Computed values

compound, symmetry, case, theory, remark, result
ZrO2 (zirconia), P21/c, "Zr-vacancy-assisted migration of Zr-site Ti, monoclinic, charge state -4", HSE06, -, migration barrier (along [0 0 1]) 2.29 eV; top of the highest hop in which the guest moves 2.29 eV
Al2O3 (alumina), -, "interstitial Zn diffusion, θ-phase, charge state +2", RPA+ on r2SCAN's orbitals, this method missed its lab check, migration barrier (along [0 1 0]) 0.92 eV
SiC (silicon carbide), F-43m, "interstitial Ta diffusion, 3C, charge state +4, unpaired electrons: 1", r2SCAN, -, migration barrier (in all three dimensions) 2.41 eV
GaInAs2, -, "interstitial Cl diffusion, ordered zinc-blende, charge state +1", r2SCAN, not checked against measurements, migration barrier (within the (0 0 1) plane) 1.19 eV
Si (silicon), -, "interstitial Cr diffusion, diamond-cubic, charge state +1, unpaired electrons: 5", HSE06, -, migration barrier (in all three dimensions) 0.75 eV
GaP (gallium phosphide), -, "interstitial Sn diffusion, zinc-blende, charge state +2", r2SCAN, -, migration barrier (in all three dimensions) 1.29 eV
C (carbon), -, "interstitial Na diffusion, diamond-cubic, charge state +1", CCSD(T) embedded in RPA+, -, migration barrier (in all three dimensions) 2.09 eV
GeO2 (germanium dioxide), -, "O vacancy diffusion, rutile, charge state +2", RPA+ on HSE06's orbitals, not checked against measurements, "migration barrier (one hop, over the third shortest distance, 2.87 Å) 2.90 eV"
AlAs (aluminum arsenide), -, "Al-vacancy-assisted migration of Al-site Si, zinc-blende, charge state -2", RPA+ on r2SCAN's orbitals, "r2SCAN's gap at that k-point is only 0.24 eV in one structure, and the RPA is unsure at small gaps; this method missed its lab check", migration barrier (in all three dimensions) 2.41 eV